Formula & Symmetry & Method & Result \\
\hline
Sc2CSb & P63/mmc & DFT-r2SCAN & bare Drude plasma energy 4.54 eV; unscreened plasma energy (minimum over polarisation directions) 1.29 eV; lowest plasmon excitation energy 14.77 eV; total solar absorptance of an opaque surface 44 %; luminous transmittance of a 10 nm thick film 32 %; width of the energy range where the principal components of Re ε differ in sign 0.00 eV \\
Mg8IrAu2 & C2/m & DFT-r2SCAN & bare Drude plasma energy 5.48 eV; unscreened plasma energy (minimum over polarisation directions) 4.58 eV; lowest plasmon excitation energy 11.22 eV; quasi-static Q_LSPR (−ε1/ε2) at 633 nm 0.69; total solar absorptance of an opaque surface 27 %; luminous transmittance of a 10 nm thick film 27 % \\
Nb2Mn3Si & P63/mmc & DFT-r2SCAN & bare Drude plasma energy 2.57 eV; unscreened plasma energy (minimum over polarisation directions) 2.44 eV; lowest plasmon excitation energy 21.11 eV; quasi-static Q_LSPR (−ε1/ε2) at 633 nm 0.07; total solar absorptance of an opaque surface 38 %; luminous transmittance of a 10 nm thick film 17 % \\
YGe & Pnma & DFT-r2SCAN & bare Drude plasma energy 3.68 eV; unscreened plasma energy (minimum over polarisation directions) 2.17 eV; lowest plasmon excitation energy 15.11 eV; total solar absorptance of an opaque surface 52 %; luminous transmittance of a 10 nm thick film 28 %; width of the energy range where the principal components of Re ε differ in sign 0.25 eV \\
ZnGa8Al2 & P4/mmm & DFT-r2SCAN & bare Drude plasma energy 8.93 eV; unscreened plasma energy (minimum over polarisation directions) 7.94 eV; lowest plasmon excitation energy 13.87 eV; quasi-static Q_LSPR (−ε1/ε2) at 633 nm 3.1; total solar absorptance of an opaque surface 7 %; luminous transmittance of a 10 nm thick film 9 % \\
Sc5S2 & C2/c & DFT-r2SCAN & bare Drude plasma energy 1.71 eV; unscreened plasma energy (minimum over polarisation directions) 1.29 eV; lowest plasmon excitation energy 17.25 eV; quasi-static Q_LSPR (−ε1/ε2) at 633 nm 0.00; total solar absorptance of an opaque surface 50 %; luminous transmittance of a 10 nm thick film 38 % \\
TiNbCrMn & F-43m & DFT-r2SCAN & bare Drude plasma energy 5.55 eV; lowest plasmon excitation energy 10.34 eV; total solar absorptance of an opaque surface 43 %; luminous transmittance of a 10 nm thick film 15 %; average interband contribution to Im(ε) in the 800–2500 nm range 18 \\
Y3Pd4Zn7 & C2/m & DFT-r2SCAN & bare Drude plasma energy 4.07 eV; unscreened plasma energy (minimum over polarisation directions) 3.44 eV; lowest plasmon excitation energy 12.67 eV; quasi-static Q_LSPR (−ε1/ε2) at 633 nm 0.74; total solar absorptance of an opaque surface 32 %; luminous transmittance of a 10 nm thick film 31 % \\
V4MnRu5 & P4/mmm & DFT-r2SCAN & bare Drude plasma energy 3.87 eV; unscreened plasma energy (minimum over polarisation directions) 2.63 eV; lowest plasmon excitation energy 10.78 eV; total solar absorptance of an opaque surface 37 %; luminous transmittance of a 10 nm thick film 9 %; width of the energy range where the principal components of Re ε differ in sign 0.00 eV \\
Ni2Rh & Cmcm & DFT-r2SCAN & bare Drude plasma energy 5.69 eV; unscreened plasma energy (minimum over polarisation directions) 4.96 eV; quasi-static Q_LSPR (−ε1/ε2) at 633 nm 0.51; total solar absorptance of an opaque surface 28 %; luminous transmittance of a 10 nm thick film 15 %; width of the energy range where the principal components of Re ε differ in sign 0.00 eV \\
Sr3Pd2Ag7 & R-3m & DFT-r2SCAN & bare Drude plasma energy 4.50 eV; lowest plasmon excitation energy 8.28 eV; quasi-static Q_LSPR (−ε1/ε2) at 633 nm 1.1; total solar absorptance of an opaque surface 32 %; luminous transmittance of a 10 nm thick film 48 %; width of the energy range where the principal components of Re ε differ in sign 0.00 eV \\
ordered Mg0.2Zn0.8Zr & P4/mmm & DFT-r2SCAN & bare Drude plasma energy 1.97 eV; unscreened plasma energy (minimum over polarisation directions) 1.79 eV; lowest plasmon excitation energy 15.06 eV; total solar absorptance of an opaque surface 44 %; luminous transmittance of a 10 nm thick film 18 %; width of the energy range where the principal components of Re ε differ in sign 0.00 eV \\
Y8Si3SeS4 & R-3m & DFT-r2SCAN & bare Drude plasma energy 3.67 eV; lowest plasmon excitation energy 16.74 eV; total solar absorptance of an opaque surface 61 %; luminous transmittance of a 10 nm thick film 46 %; width of the energy range where the principal components of Re ε differ in sign 0.00 eV; average interband contribution to Im(ε) in the 800–2500 nm range 6.1 \\
NbFe2Ni & P4/mmm & DFT-r2SCAN & bare Drude plasma energy 4.30 eV; unscreened plasma energy (minimum over polarisation directions) 4.22 eV; lowest plasmon excitation energy 15.61 eV; total solar absorptance of an opaque surface 40 %; luminous transmittance of a 10 nm thick film 10 %; width of the energy range where the principal components of Re ε differ in sign 0.00 eV \\
VFeCoGe & F-43m & DFT-r2SCAN & bare Drude plasma energy 2.01 eV; lowest plasmon excitation energy 21.53 eV; onset of interband transitions 0.41 eV; total solar absorptance of an opaque surface 42 %; luminous transmittance of a 10 nm thick film 8 %; average interband contribution to Im(ε) in the 800–2500 nm range 19 \\
Zr4ZnAlN2 & P-6m2 & DFT-r2SCAN & bare Drude plasma energy 2.75 eV; unscreened plasma energy (minimum over polarisation directions) 2.28 eV; lowest plasmon excitation energy 15.08 eV; total solar absorptance of an opaque surface 44 %; luminous transmittance of a 10 nm thick film 25 %; width of the energy range where the principal components of Re ε differ in sign 0.00 eV \\